- Au2InSn (space group Cm, monoclinic): PET-OMat-S (machine-learned potential) volume of the unit cell 765.7 Å³, number of formula units Z 8
- Sb3Se4 (space group C2/m, monoclinic): r2SCAN+D4 volume of the conventional unit cell (Z = 2) 390.3 Å³
- Ca3Ag4In (space group P4/mmm, tetragonal): r²SCAN cell volume (Z = 1) 187.0 Å³
- Ge(SeO3)2 (space group P2_1/c, monoclinic): PBE unit-cell volume 251.3 Å³, number of atoms in the cell 18
- Ga5BiP4 (space group P1, triclinic): r2SCAN+rVV10 cell volume V 1687 Å³, number of atoms in the cell 80, volume per atom 21.09 Å³
- Co2Al3 (space group I4/mmm): HSE06 unit-cell volume (Z = 2) 122.6 Å³
- HfSn2N4 (space group Pm, monoclinic): PBEsol volume of the conventional unit cell (Z = 2) 225.5 Å³
- Sn3O4 (space group P4_2/mbc, tetragonal): r²SCAN unit-cell volume 468.7 Å³, number of atoms in the cell 28
- Li4AgNI2 (space group Immm, orthorhombic): PBEsol unit cell volume 328.3 Å³, number of atoms in the cell 16
- Cu2TlS2 (space group I4/mmm, tetragonal): PBE unit cell volume 197.9 Å³, number of formula units Z 2
- Mn2Ni12P7 (space group P-6, hexagonal): r²SCAN unit cell volume (21 atoms) 242.6 Å³
- SnSi2 (space group P3m1): MACE-MPA-0 (machine-learned potential) cell volume V 301.7 Å³, number of formula units Z 4, volume per atom 25.14 Å³